Simulation summary

r2SCAN, under hydrostatic pressure gives dicobalt silicide (Co2Si) (space group Pnma, orthorhombic) a hydrostatic bulk modulus of 231.6 GPa.